Gd$_{3}$Y$_{5}$O$_{12}$ (gadolinium yttrium oxide) (P1, no. 1) | r²SCAN | avg. Bader vol. (Gd) 15.2 Å^3 | avg. Bader vol. (Y) 13.0 Å^3 | avg. Bader vol. (O) 16.2 Å^3